formula & symmetry & system & functional & remark & result \\
\hline
monoclinic zirconium(IV) oxide & P2$_{1}$/c & chlorine–calcium defect pair (Cl$_\text{O}$–Ca$_\text{Zr}$) & PBE0 & - & (1−/2−) level relative to the valence band maximum 5.46 eV \\
CdZnS2 & Pna21 & interstitial Cd & HSE06 & further charges may be stable & (2+/1+) level relative to the valence band maximum 2.15 eV; (2+/1+) level's depth below the conduction band minimum 0.54 eV; (1+/0) level relative to the valence band maximum 2.39 eV; (1+/0) level's depth below the conduction band minimum 0.29 eV \\